Simulation summary

Task: estimate the r2SCAN+U result for RaCrF6 (C2/m).
Answer: electron m* at 3° relative to the c axis 10 m₀ and electron effective mass m* along a direction tilted 3° from the reciprocal axis a* 42 m₀